| crystal | space group | case | theory | energy of the lowest unoccupied d state above the CBM (G0W0 from r2SCAN) [eV] |
|---|---|---|---|---|
| CrAsO4 | I41md | start: r²SCAN | spin-polarised G₀W₀@r²SCAN | 1.44 |
| MgCoH3 | No. 221 | start: r²SCAN | spin-polarised G₀W₀@r²SCAN | 0.00 |